{"compound": "Ta₆Sr₃Si₄O₂₆", "space_group": "P6̄2m, no. 189", "system": "Fe-for-Ta substitution (Fe_Ta)", "method": "r²SCAN with HSE06 band edges", "remark": "further charges may be stable", "ZPL of the conduction-band-to-defect transition (initial charge state -1) [eV]": 2.70, "relaxation energy E_rel (electron capture, initial charge -1) [eV]": 1.32, "mean phonon energy Eph for capture of an electron by the -1 charge state [meV]": 92, "lower bound on the electron–phonon coupling strength (Huang–Rhys S) for electron capture at defect charge -1": 14.4, "vertical emission energy for radiative electron capture by the -1 state [eV]": 1.39}
{"compound": "InBiSe₃", "space_group": "R3m, no. 160", "system": "Se antisite on the Bi site (Se_Bi)", "method": "r²SCAN+rVV10 with HSE06 band edges", "zero-phonon line for hole capture in charge state 0 [eV]": 0.62, "relaxation energy for hole capture in charge state 0 [eV]": 0.49, "avg. phonon energy (h⁺ capture at q = 0) [meV]": 9, "Huang–Rhys factor S (lower bound, hole capture, q = 0)": 53.7, "classical hole capture barrier (q = 0) [eV]": 0.01}
{"compound": "HgMgSi₂P₄", "space_group": "I4̄, no. 82", "system": "Co-for-Mg substitution (Co_Mg)", "method": "r²SCAN with HSE06 band edges", "zero-phonon line for hole capture in charge state -1 [eV]": 1.50, "relaxation energy for hole capture in charge state -1 [eV]": 0.22, "avg. phonon energy (h⁺ capture at q = -1) [meV]": 31, "Huang–Rhys factor S (lower bound, hole capture, q = -1)": 7.2, "classical hole capture barrier (q = -1) [eV]": 1.86, "luminescence band maximum for radiative capture of a hole by the defect with charge -1 [eV]": 1.28}
{"compound": "TlKO₂", "space_group": "R3̄m, no. 166", "system": "Tl antisite on the K site (Tl_K)", "method": "r²SCAN with HSE06 band edges", "remark": "further charges may be stable", "zero-phonon line for hole capture in charge state 0 [eV]": 1.39, "relaxation energy for hole capture in charge state 0 [eV]": 0.56, "avg. phonon energy (h⁺ capture at q = 0) [meV]": 35, "Huang–Rhys factor S (lower bound, hole capture, q = 0)": 16.1, "classical hole capture barrier (q = 0) [eV]": 0.31, "luminescence band maximum for radiative capture of a hole by the defect with charge 0 [eV]": 0.83}
{"compound": "CdAg₂SiSe₃S", "space_group": "Cm, no. 8", "system": "S vacancy (V_S)", "method": "r²SCAN+rVV10 with HSE06 band edges", "zero-phonon line for hole capture in charge state -1 [eV]": 1.26, "relaxation energy for hole capture in charge state -1 [eV]": 0.25, "avg. phonon energy (h⁺ capture at q = -1) [meV]": 20, "Huang–Rhys factor S (lower bound, hole capture, q = -1)": 12.3, "classical hole capture barrier (q = -1) [eV]": 1.06, "luminescence band maximum for radiative capture of a hole by the defect with charge -1 [eV]": 1.02}
{"compound": "Se₂S", "space_group": "C2, no. 5", "system": "S vacancy (V_S)", "method": "r²SCAN+rVV10 with HSE06 band edges", "remark": "From another starting structure this defect rearranged the whole cell, so a lower form exists, its energies are upper limits, and its levels may be wrong", "ZPL of the conduction-band-to-defect transition (initial charge state 0) [eV]": 1.17, "relaxation energy E_rel (electron capture, initial charge 0) [eV]": 0.29, "vertical emission energy for radiative electron capture by the 0 state [eV]": 0.88, "PL FWHM (300 K, electron capture, initial charge 0) [eV]": 0.29}
{"compound": "wurtzite AlN", "space_group": "P63mc", "system": "interstitial Au", "method": "r²SCAN with HSE06 band edges", "remark": "further charges may be stable", "zero-phonon line for hole capture in charge state -1 [eV]": 3.89, "relaxation energy for hole capture in charge state -1 [eV]": 0.86, "avg. phonon energy (h⁺ capture at q = -1) [meV]": 69, "Huang–Rhys factor S (lower bound, hole capture, q = -1)": 12.6}
{"compound": "C19H13BrO3S", "space_group": "P-1", "system": "H vacancy, site 2i at 0.44 0.95 0.29", "method": "r²SCAN+rVV10 with HSE06 band edges", "remark": "further charges may be stable", "zero-phonon line for hole capture in charge state -1 [eV]": 2.35, "relaxation energy for hole capture in charge state -1 [eV]": 0.20, "avg. phonon energy (h⁺ capture at q = -1) [meV]": 121, "classical hole capture barrier (q = -1) [eV]": 5.89, "luminescence band maximum for radiative capture of a hole by the defect with charge -1 [eV]": 2.16, "emission FWHM at 300 K for hole capture in charge state -1 [eV]": 0.37}
{"compound": "Al₃GaO₆", "space_group": "R3̄, no. 148", "system": "N-for-O substitution (N_O), site 18f at 0.01 0.71 0.37", "method": "r²SCAN with HSE06 band edges", "remark": "further charges may be stable", "ZPL of the conduction-band-to-defect transition (initial charge state 0) [eV]": 4.10, "relaxation energy E_rel (electron capture, initial charge 0) [eV]": 1.30, "mean phonon energy Eph for capture of an electron by the 0 charge state [meV]": 75, "lower bound on the electron–phonon coupling strength (Huang–Rhys S) for electron capture at defect charge 0": 17.2, "vertical emission energy for radiative electron capture by the 0 state [eV]": 2.81}
{"compound": "chalcopyrite silver selenogallate", "space_group": "I4̄2d, no. 122", "system": "Se antisite on the Ga site (Se_Ga)", "method": "r²SCAN+rVV10 with HSE06 band edges", "zero-phonon line for hole capture in charge state -1 [eV]": 0.74, "relaxation energy for hole capture in charge state -1 [eV]": 0.19, "avg. phonon energy (h⁺ capture at q = -1) [meV]": 17, "classical hole capture barrier (q = -1) [eV]": 0.41, "luminescence band maximum for radiative capture of a hole by the defect with charge -1 [eV]": 0.55, "emission FWHM at 300 K for hole capture in charge state -1 [eV]": 0.24}
{"compound": "TbHo3S6", "space_group": "P21/m", "system": "Zr on Tb's site", "method": "r²SCAN with HSE06 band edges", "remark": "further charges may be stable", "zero-phonon line for hole capture in charge state 0 [eV]": 1.49, "relaxation energy for hole capture in charge state 0 [eV]": 0.30, "avg. phonon energy (h⁺ capture at q = 0) [meV]": 30, "Huang–Rhys factor S (lower bound, hole capture, q = 0)": 10.1, "classical hole capture barrier (q = 0) [eV]": 1.18, "luminescence band maximum for radiative capture of a hole by the defect with charge 0 [eV]": 1.19}
{"compound": "CaTe₂O₅", "space_group": "P2₁/c, no. 14", "system": "Cl-for-O substitution (Cl_O), site 4e at 0.48 0.61 0.09", "method": "r²SCAN with HSE06 band edges", "zero-phonon line for hole capture in charge state 0 [eV]": 2.59, "relaxation energy for hole capture in charge state 0 [eV]": 1.20, "avg. phonon energy (h⁺ capture at q = 0) [meV]": 44, "Huang–Rhys factor S (lower bound, hole capture, q = 0)": 27.4, "classical hole capture barrier (q = 0) [eV]": 0.40, "luminescence band maximum for radiative capture of a hole by the defect with charge 0 [eV]": 1.39}
{"compound": "C₁₆H₁₇N₃O₄", "space_group": "P1̄, no. 2", "system": "H vacancy (V_H), site 2i at 0.19 0.44 0.7", "method": "r²SCAN+rVV10 with HSE06 band edges", "zero-phonon line for hole capture in charge state -1 [eV]": 1.68}
{"compound": "Al₃InAs₄", "space_group": "P4̄3m, no. 215", "system": "native Al interstitial (Alᵢ)", "method": "r²SCAN with HSE06 band edges", "remark": "further charges may be stable", "ZPL of the conduction-band-to-defect transition (initial charge state +2) [eV]": 1.09, "relaxation energy E_rel (electron capture, initial charge +2) [eV]": 0.37, "vertical emission energy for radiative electron capture by the +2 state [eV]": 0.72, "PL FWHM (300 K, electron capture, initial charge +2) [eV]": 0.33}
{"compound": "huntite-type holmium aluminium borate", "system": "F-for-O substitution (F_O), site 9e at 0.85 0 0.5", "method": "r²SCAN with HSE06 band edges", "zero-phonon line for hole capture in charge state 0 [eV]": 5.72, "relaxation energy for hole capture in charge state 0 [eV]": 2.76, "avg. phonon energy (h⁺ capture at q = 0) [meV]": 80, "Huang–Rhys factor S (lower bound, hole capture, q = 0)": 34.3, "classical hole capture barrier (q = 0) [eV]": 0.80, "luminescence band maximum for radiative capture of a hole by the defect with charge 0 [eV]": 2.97}
{"compound": "magnesium germanium nitride", "space_group": "I4̄2d, no. 122", "system": "Ge antisite on the N site (Ge_N)", "method": "r²SCAN with HSE06 band edges", "zero-phonon line for hole capture in charge state -1 [eV]": 2.79, "relaxation energy for hole capture in charge state -1 [eV]": 0.49, "avg. phonon energy (h⁺ capture at q = -1) [meV]": 66, "Huang–Rhys factor S (lower bound, hole capture, q = -1)": 7.4, "luminescence band maximum for radiative capture of a hole by the defect with charge -1 [eV]": 2.30}
{"compound": "strontium dioxide", "space_group": "Pnma, no. 62", "system": "N-for-O substitution (N_O), site 4c at 0.37 0.25 0.57", "method": "r²SCAN with HSE06 band edges", "zero-phonon line for hole capture in charge state -1 [eV]": 3.21, "relaxation energy for hole capture in charge state -1 [eV]": 1.82, "avg. phonon energy (h⁺ capture at q = -1) [meV]": 61, "classical hole capture barrier (q = -1) [eV]": 0.26, "luminescence band maximum for radiative capture of a hole by the defect with charge -1 [eV]": 1.39, "emission FWHM at 300 K for hole capture in charge state -1 [eV]": 0.86}
{"compound": "magnesium diselenite", "space_group": "Pbcn, no. 60", "system": "N-for-O substitution (N_O), site 4c at 0 0.43 0.25", "method": "r²SCAN with HSE06 band edges", "ZPL of the conduction-band-to-defect transition (initial charge state 0) [eV]": 2.99, "relaxation energy E_rel (electron capture, initial charge 0) [eV]": 0.66, "mean phonon energy Eph for capture of an electron by the 0 charge state [meV]": 67, "lower bound on the electron–phonon coupling strength (Huang–Rhys S) for electron capture at defect charge 0": 9.9, "classical NMP barrier (e⁻ capture, initial charge state 0) [eV]": 2.04, "vertical emission energy for radiative electron capture by the 0 state [eV]": 2.33}
{"compound": "K₂ZrB₂O₆", "space_group": "R3̄m, no. 166", "system": "Zr antisite on the K site (Zr_K)", "method": "r²SCAN with HSE06 band edges", "ZPL of the conduction-band-to-defect transition (initial charge state +3) [eV]": 2.74, "relaxation energy E_rel (electron capture, initial charge +3) [eV]": 0.92, "mean phonon energy Eph for capture of an electron by the +3 charge state [meV]": 79, "vertical emission energy for radiative electron capture by the +3 state [eV]": 1.82, "PL FWHM (300 K, electron capture, initial charge +3) [eV]": 0.66}
{"compound": "orthorhombic divanadium pentoxide", "space_group": "Pmmn, no. 59", "system": "C-for-O substitution (C_O), site 2a at 0.25 0.25 1.01", "method": "r²SCAN+rVV10 with HSE06 band edges", "remark": "further charges may be stable", "zero-phonon line for hole capture in charge state +3 [eV]": 1.68, "relaxation energy for hole capture in charge state +3 [eV]": 0.63, "avg. phonon energy (h⁺ capture at q = +3) [meV]": 93, "Huang–Rhys factor S (lower bound, hole capture, q = +3)": 6.8, "luminescence band maximum for radiative capture of a hole by the defect with charge +3 [eV]": 1.04}
{"compound": "ferroelectric lithium metaniobate", "space_group": "R3c, no. 161", "system": "Nb antisite on the Li site (Nb_Li)", "method": "DD-RSH-CAM", "zero-phonon line for hole capture in charge state +3 [eV]": 4.36, "relaxation energy for hole capture in charge state +3 [eV]": 1.33, "avg. phonon energy (h⁺ capture at q = +3) [meV]": 79, "Huang–Rhys factor S (lower bound, hole capture, q = +3)": 16.7, "classical hole capture barrier (q = +3) [eV]": 1.73, "luminescence band maximum for radiative capture of a hole by the defect with charge +3 [eV]": 3.03}
{"compound": "Li₆HoB₃O₉", "space_group": "P2₁/c, no. 14", "system": "Si-for-B substitution (Si_B), site 4e at 0.06 0.62 0.69", "method": "r²SCAN with HSE06 band edges", "zero-phonon line for hole capture in charge state -1 [eV]": 4.39, "relaxation energy for hole capture in charge state -1 [eV]": 1.74, "avg. phonon energy (h⁺ capture at q = -1) [meV]": 73, "Huang–Rhys factor S (lower bound, hole capture, q = -1)": 23.7, "classical hole capture barrier (q = -1) [eV]": 1.01, "luminescence band maximum for radiative capture of a hole by the defect with charge -1 [eV]": 2.65}
{"compound": "B-ditantalum pentoxide", "system": "In-for-Ta substitution (In_Ta)", "method": "DD-RSH-CAM", "remark": "further charges may be stable", "ZPL of the conduction-band-to-defect transition (initial charge state -1) [eV]": 3.47, "relaxation energy E_rel (electron capture, initial charge -1) [eV]": 1.83, "mean phonon energy Eph for capture of an electron by the -1 charge state [meV]": 50, "lower bound on the electron–phonon coupling strength (Huang–Rhys S) for electron capture at defect charge -1": 36.4, "classical NMP barrier (e⁻ capture, initial charge state -1) [eV]": 0.36, "vertical emission energy for radiative electron capture by the -1 state [eV]": 1.63}
{"compound": "zinc gallium sulfide", "space_group": "P4̄2m, no. 111", "system": "S antisite on the Ga site (S_Ga)", "method": "r²SCAN with HSE06 band edges", "ZPL of the conduction-band-to-defect transition (initial charge state 0) [eV]": 1.66, "relaxation energy E_rel (electron capture, initial charge 0) [eV]": 0.51, "mean phonon energy Eph for capture of an electron by the 0 charge state [meV]": 35, "lower bound on the electron–phonon coupling strength (Huang–Rhys S) for electron capture at defect charge 0": 14.7, "classical NMP barrier (e⁻ capture, initial charge state 0) [eV]": 0.65, "vertical emission energy for radiative electron capture by the 0 state [eV]": 1.15}